Ag3BiSe4 [Pmn21]
functional: PBEsol
unit-cell volume: 437.1 Å³
number of formula units Z: 2

ZrNb3Se8 [#166]
functional: rev-vdW-DF2
unit-cell volume (hexagonal axes, Z = 3): 828.4 Å³

NaNi4O8 [#12]
functional: r²SCAN
unit-cell volume: 247.3 Å³
number of atoms in the cell: 26

Ga13P2 [#166]
functional: LDA
unit-cell volume (hexagonal axes): 1008 Å³
number of atoms in the cell: 45

Pd [R-3m]
functional: MS1
unit-cell volume (hexagonal axes, 9 atoms): 132.1 Å³

fluorite-type stannic oxide
functional: PET-MAD-S 1.6 (machine-learned potential)
unit-cell volume (12 atoms): 130.8 Å³

GaSbSe2Te [#156]
functional: rev-vdW-DF2
unit-cell volume (Z = 1): 131.0 Å³

Al3B2P2As3 [#160]
functional: PBE
unit-cell volume (hexagonal axes, 30 atoms): 560.0 Å³

In2ScTi5Ag4 [#139]
functional: SevenNet-0 (machine-learned potential)
unit-cell volume (Z = 2): 452.3 Å³
volume per atom: 18.84 Å³

Bi2HgTe4 [#156]
functional: r2SCAN+rVV10
unit-cell volume: 244.4 Å³
number of formula units Z: 1

InAl2NP2 [#119]
functional: PBE
unit-cell volume (12 atoms): 217.8 Å³

cubic perovskite cesium magnesium fluoride
functional: PBEsol
unit-cell volume: 73.10 Å³
number of atoms in the cell: 5
volume per atom: 14.62 Å³

CaAgZnSi2 [#119]
functional: mBEEF
unit-cell volume (Z = 2): 184.5 Å³

Cu4HgO5 [I4/m]
functional: r²SCAN
unit-cell volume: 210.0 Å³
number of atoms in the cell: 20

Sc3Mg13 [#38]
functional: r²SCAN
unit-cell volume: 728.0 Å³
number of formula units Z: 2

silver metaperiodate (AgIO4) [#88]
functional: r2SCAN+D4
unit-cell volume (Z = 4): 335.3 Å³

Na2LiBi [#194]
functional: r2SCAN+rVV10
unit-cell volume: 214.6 Å³
number of formula units Z: 2

lanarkite-type dilead molybdate
functional: r²SCAN
unit-cell volume (Z = 4): 559.7 Å³
volume per atom: 17.49 Å³

HgZn5Se2Te4 [#156]
functional: PBEsol
unit-cell volume (Z = 1): 326.3 Å³
volume per atom: 27.19 Å³

cesium triborate (CsB3O5) [#19]
functional: r²SCAN
unit-cell volume (Z = 4): 492.1 Å³

IrCoCuAl3 [P4mm]
functional: HSE06
unit-cell volume: 76.47 Å³
number of formula units Z: 1

Zr3InN [#221]
functional: vdW-DF-cx
unit-cell volume (Z = 1): 90.48 Å³
volume per atom: 18.10 Å³

Ta5WRu6 [Immm]
functional: r²SCAN
unit-cell volume: 373.9 Å³
number of atoms in the cell: 24

Sc5As2Se [#62]
functional: r²SCAN
unit-cell volume (32 atoms): 627.8 Å³